Simulation summary

B3Sb2As (Imm2) by PBE -> CBM effective mass 0.30 m_0